DFT results

Formula & Symmetry & Method & Root-mean-square displacement of barium atoms along a at 298 K [Å] & rms vibrational amplitude of Ba in the b direction at 298 K [Å] & rms displacement of Ba along c at 298 K [Å] & Root-mean-square displacement of yttrium atoms along a at 298 K [Å] & rms vibrational amplitude of Y in the b direction at 298 K [Å] & rms displacement of Y along c at 298 K [Å] \\
\hline
BaY2Si2O7F2 & P-1, No. 2 & r²SCAN & 0.085 & 0.077 & 0.084 & 0.072 & 0.069 & 0.064 \\